Computed values

Crystal & Symmetry & Case & Method & Remark & Static relative permittivity & expt. \\
\hline
SrCaSn$_3$O$_8$ & Cm & - & r2SCAN & - & 9 & - \\
K$_2$HSeI & P2$_1$/m & - & PBEsol & - & 6 & - \\
R-diniobium pentoxide & C2/m & uniaxial [001] strain of -3% & r2SCAN & - & 86 & unstrained Nb2O5 (amorphous): static permittivity = 41.4 (ac value) \\
ScGaAl$_2$N$_4$ & Cmmm & - & PBEsol & - & 34 & - \\
ZnInGaTe4 & I-4 & - & PBEsol & doubtful & 14 & - \\
BaMn2F6 & P-31m & - & r²SCAN+U and HSE06 & - & 9 & - \\
KIn$_3$Cr$_2$O$_8$(OH)$_6$ & R$\bar{3}$m & - & r2SCAN & - & 7 & - \\
La$_4$NS$_3$Cl$_3$ & P6$_3$mc & - & r2SCAN & - & 16 & - \\
orthorhombic BaSi2 & Pnma & +1.6% biaxial strain in the (010) plane & PBEsol & doubtful & 20 & - \\
Zn$_3$Mo$_2$O$_9$ & P2$_1$/m & - & r2SCAN & - & 9 & - \\
Mg3ZnSTe3 & R3m & - & r²SCAN+D3(BJ)-ATM & - & 8 & - \\
Ba$_3$Zn$_5$In$_2$O$_{11}$ & F$\bar{4}$3m & - & r2SCAN & - & 15 & - \\
PtAuF$_6$ & P$\bar{1}$ & - & r²SCAN and HSE06 & - & 5 & - \\
La$_3$BiO$_7$ & Cmcm & - & r2SCAN & - & 22 & - \\
NaNO & P2$_1$/c & - & r2SCAN & - & 7 & - \\
SrMgSe$_2$ & R3m & - & PBEsol & - & 14 & - \\